Calculated properties

At the r2SCAN level, BiPd2Te (P-6m2, no. 187) (remark: metallic, and in good metals electrons carry most of the heat) shows a bulk over shear modulus of 3.82, a longitudinal sound speed of 3.67 km/s, a transverse sound speed of 1.62 km/s, a mean sound speed of 1.82 km/s, a Debye temperature of 193 K and a minimum lattice thermal conductivity of 0.49 W/(m K).

At the r2SCAN level, AgF12In4 (I4/mmm, no. 139) shows a unscreened plasma energy of free electrons of 2.62 eV, a lowest plasmon of 1.81 eV, an interband onset of 7.91 eV, a width of clear window above plasmon of 6.10 eV, a sunlight absorbed by an opaque piece of 61 % and a daylight through a 10 nm film of 98 %.

At the r2SCAN level, Ca2OSe (P4/nmm, no. 129) shows a volume of 21 Å³ per atom.

At the r2SCAN+rVV10 level, the 119Sn Mössbauer spectrum of PuSnOSe2 (P4/nmm) shows an isomer shift against CaSnO3 or SnO2 (Sn) of 2.98 mm/s and a quadrupole splitting (Sn) of 0.05 mm/s.

According to r2SCAN+rVV10, C40H16Br2N8O2 (C2, no. 5) has a quadrupole coupling size (Br) of 547 MHz and a highest NQR line (Br) of 274 MHz.

According to r2SCAN+rVV10, F2Ge2S3 (P-3c1, no. 165) has a net magnetic moment of 0.0 μB per atom.

At the rVV10 level, an isolated sheet of In2Te5(II) (3-layer-thick film) shows a cleavage energy of 0.4 J/m².

At the r2SCAN level, Ga5Ru6Zr (Cmmm, no. 65) shows an electrons per atom (filled shells, Ga 4p) of 2.1 and a band centre from the Fermi level (filled shells, Ga 4p) of -3.65 eV.